DFT results

With r²SCAN, we obtain for tetragonal ordered HgSe₀.₅S₀.₅ [P4̄m2] a magnetic moment per atom of 0.00 μ_B/atom.
With r²SCAN, we obtain for tetragonal In1 Ni2 Pt1 [P4/mmm] a magnetic moment per atom of 0.23 μ_B/atom.
With r²SCAN, we obtain for TaCo [Cmcm] a magnetic moment per atom of 0.00 μ_B/atom.
With r²SCAN+rVV10, we obtain for FrAmCl6 [R-3m] a magnetic moment per atom of 0.00 μ_B/atom.
With r²SCAN, we obtain for Y3Th6N8 [P-31m] a magnetic moment per atom of 0.00 μ_B/atom.
With r²SCAN, we obtain for monoclinic Fe1 Se4 V2 [Cm] a magnetic moment per atom of 0.00 μ_B/atom.
With PBEsol, we obtain for tetragonal Li2 Mo1 Na1 O4 [P4̄2c] a magnetic moment per atom of 0.12 μ_B/atom.
Measurements on Dy (P63/mmc) find a saturation moment per atom of 10.2 μB (extrapolated to 0 K). With optB88-vdW, we obtain for hcp dysprosium (remark: 4f moments left out) a magnetic moment per atom of 0.00 μ_B/atom.
Calculations on monoclinic I6 In1 Ti2 [C2] with r²SCAN+U+rVV10 yield a magnetic moment per atom of 0.33 μ_B/atom.
Calculations on MnPt [P4/mmm] with PBE (remark: in its own antiferromagnetic order) yield a magnetic moment per atom of 0.00 μ_B/atom.
With r²SCAN+U, we obtain for rhombohedral Mg5 Ni3 O8 [R3̄m] a magnetic moment per atom of 0.00 μ_B/atom.
Calculations on triclinic Cl10 Ni15 O34 Te12 [P1̄] with r²SCAN+U yield a magnetic moment per atom of 0.03 μ_B/atom.
With r²SCAN+U, we obtain for trigonal Cl6 Pu1 Rb1 [P3̄1c] a magnetic moment per atom of 0.00 μ_B/atom.
With r²SCAN+U, we obtain for Cu15Fe3Sc16AlTiO38N [Cm] (remark: the magnetic order is undecided) a magnetic moment per atom of 0.07 μ_B/atom.
Calculations on monoclinic Np1 Rb3 Sr2 Te6 [C2/m] with r²SCAN+rVV10 yield a magnetic moment per atom of 0.00 μ_B/atom.
With r²SCAN, we obtain for orthorhombic Nb2 Sb1 V1 [Ama2] a magnetic moment per atom of 0.00 μ_B/atom.
Calculations on tetragonal Mn11 Pd21 [P4/mmm] with r²SCAN yield a magnetic moment per atom of 0.66 μ_B/atom.
With r²SCAN+U+rVV10, we obtain for monoclinic Ag1 Br6 K2 Mn1 [P2₁/c] a magnetic moment per atom of 0.40 μ_B/atom.
With r²SCAN, we obtain for tetragonal Am2 K2 O7 Ra1 [I4/mmm] a magnetic moment per atom of 0.00 μ_B/atom.
With r²SCAN, we obtain for orthorhombic Au3 Sc1 Zr2 [Cmmm] a magnetic moment per atom of 0.22 μ_B/atom.
Calculations on tetragonal Fe1 Pd5 Pt2 [I4/mmm] with mBEEF yield a magnetic moment per atom of 0.74 μ_B/atom.
With PBEsol, we obtain for Mg2NiZnGe2 [P-4m2] a magnetic moment per atom of 0.00 μ_B/atom.
In experiments on Ge1 Mn3 (D0_22, I4/mmm), the saturation moment per atom is 0.23 μB (298 K, composition Mn3.4Ge). With HSE06, we obtain for rhombohedral Ge1 Mn3 [R3̄m] a magnetic moment per atom of 3.27 μ_B/atom.
With r²SCAN, we obtain for NbNi5 [F-43m] (remark: the magnetic order is undecided) a magnetic moment per atom of 0.12 μ_B/atom.